[DFT-r2SCAN] CuAgAu2 (space group I4/mmm, tetragonal): plasma frequency = 8.40 eV, rms Fermi velocity = 12.7 ×10⁵ m/s, resistivity times mean free path = 9.25 ×10⁻¹⁶ Ω m², lowest plasma frequency = 8.40 eV, highest plasma frequency = 8.42 eV, resistivity times mean free path along best axis = 9.25 ×10⁻¹⁶ Ω m²
[DFT-r2SCAN] Mg2Au2Sb (space group P4/mbm, tetragonal): plasma frequency = 6.72 eV, rms Fermi velocity = 10.5 ×10⁵ m/s, resistivity times mean free path = 12.6 ×10⁻¹⁶ Ω m², lowest plasma frequency = 5.80 eV, highest plasma frequency = 8.26 eV, resistivity times mean free path along best axis = 8.79 ×10⁻¹⁶ Ω m²
[DFT-r2SCAN] NiTiS2 (space group Pnma, orthorhombic): plasma frequency = 0.45 eV, rms Fermi velocity = 1.96 ×10⁵ m/s, resistivity times mean free path = 530 ×10⁻¹⁶ Ω m², lowest plasma frequency = 0.38 eV, highest plasma frequency = 0.51 eV, resistivity times mean free path along best axis = 461 ×10⁻¹⁶ Ω m²
[DFT-r2SCAN] Y4Mg5Co2 (space group P2/m): plasma frequency = 2.46 eV, rms Fermi velocity = 2.91 ×10⁵ m/s, resistivity times mean free path = 27.1 ×10⁻¹⁶ Ω m², lowest plasma frequency = 1.71 eV, highest plasma frequency = 2.81 eV, resistivity times mean free path along best axis = 21.3 ×10⁻¹⁶ Ω m²
[DFT-r2SCAN] HfTaNiP (space group P21/m): plasma frequency = 3.86 eV, rms Fermi velocity = 3.64 ×10⁵ m/s, resistivity times mean free path = 13.0 ×10⁻¹⁶ Ω m², lowest plasma frequency = 2.65 eV, highest plasma frequency = 5.28 eV, resistivity times mean free path along best axis = 7.01 ×10⁻¹⁶ Ω m²
[DFT-r2SCAN] Sc2CuZn5 (space group Cmcm): plasma frequency = 4.04 eV, rms Fermi velocity = 4.34 ×10⁵ m/s, resistivity times mean free path = 13.8 ×10⁻¹⁶ Ω m², lowest plasma frequency = 3.26 eV, highest plasma frequency = 4.76 eV, resistivity times mean free path along best axis = 9.99 ×10⁻¹⁶ Ω m²
[DFT-r2SCAN] Mg4GaGe3 (space group Pmm2): plasma frequency = 4.47 eV, rms Fermi velocity = 7.21 ×10⁵ m/s, resistivity times mean free path = 19.5 ×10⁻¹⁶ Ω m², lowest plasma frequency = 3.89 eV, highest plasma frequency = 5.33 eV, resistivity times mean free path along best axis = 15.4 ×10⁻¹⁶ Ω m²
[DFT-r2SCAN] CaY4Pt5 (space group P4/mmm, tetragonal): plasma frequency = 6.14 eV, rms Fermi velocity = 8.06 ×10⁵ m/s, resistivity times mean free path = 10.9 ×10⁻¹⁶ Ω m², lowest plasma frequency = 5.98 eV, highest plasma frequency = 6.22 eV, resistivity times mean free path along best axis = 10.3 ×10⁻¹⁶ Ω m²
[r2SCAN+rVV10] Ag4Cl5 (space group P-1, triclinic): plasma frequency = 1.81 eV, rms Fermi velocity = 2.14 ×10⁵ m/s, resistivity times mean free path = 35.0 ×10⁻¹⁶ Ω m², lowest plasma frequency = 0.78 eV, highest plasma frequency = 2.40 eV, resistivity times mean free path along best axis = 23.1 ×10⁻¹⁶ Ω m²
[DFT-r2SCAN] Sc6RuRh5 (space group Cmmm, orthorhombic): plasma frequency = 4.28 eV, rms Fermi velocity = 7.14 ×10⁵ m/s, resistivity times mean free path = 20.6 ×10⁻¹⁶ Ω m², lowest plasma frequency = 4.19 eV, highest plasma frequency = 4.43 eV, resistivity times mean free path along best axis = 18.7 ×10⁻¹⁶ Ω m²
[DFT-r2SCAN] La2Ni4Ga3Al (space group P-4m2, tetragonal): plasma frequency = 3.93 eV, rms Fermi velocity = 3.85 ×10⁵ m/s, resistivity times mean free path = 13.0 ×10⁻¹⁶ Ω m², lowest plasma frequency = 2.75 eV, highest plasma frequency = 4.40 eV, resistivity times mean free path along best axis = 10.4 ×10⁻¹⁶ Ω m²
[DFT-r2SCAN] LaPtAuSn2 (space group P4/nmm, tetragonal): plasma frequency = 4.89 eV, rms Fermi velocity = 7.84 ×10⁵ m/s, resistivity times mean free path = 16.7 ×10⁻¹⁶ Ω m², lowest plasma frequency = 3.95 eV, highest plasma frequency = 5.30 eV, resistivity times mean free path along best axis = 14.2 ×10⁻¹⁶ Ω m²
[DFT-r2SCAN] Hf2RuAl3 (space group R-3m, rhombohedral): plasma frequency = 4.01 eV, rms Fermi velocity = 3.79 ×10⁵ m/s, resistivity times mean free path = 12.3 ×10⁻¹⁶ Ω m², lowest plasma frequency = 3.81 eV, highest plasma frequency = 4.37 eV, resistivity times mean free path along best axis = 10.4 ×10⁻¹⁶ Ω m²
[DFT-r2SCAN] YNi12B6 (space group Cmc2_1, orthorhombic): plasma frequency = 2.45 eV, rms Fermi velocity = 2.21 ×10⁵ m/s, resistivity times mean free path = 20.3 ×10⁻¹⁶ Ω m², lowest plasma frequency = 1.49 eV, highest plasma frequency = 3.17 eV, resistivity times mean free path along best axis = 13.7 ×10⁻¹⁶ Ω m²
[DFT-r2SCAN] Ti3AuAl2 (space group P4/mmm, tetragonal): plasma frequency = 3.86 eV, rms Fermi velocity = 3.95 ×10⁵ m/s, resistivity times mean free path = 14.3 ×10⁻¹⁶ Ω m², lowest plasma frequency = 2.35 eV, highest plasma frequency = 4.43 eV, resistivity times mean free path along best axis = 11.3 ×10⁻¹⁶ Ω m²
[DFT-r2SCAN] Ti6CoP2 (space group P-62m): plasma frequency = 2.06 eV, rms Fermi velocity = 2.08 ×10⁵ m/s, resistivity times mean free path = 26.7 ×10⁻¹⁶ Ω m², lowest plasma frequency = 1.37 eV, highest plasma frequency = 3.00 eV, resistivity times mean free path along best axis = 13.4 ×10⁻¹⁶ Ω m²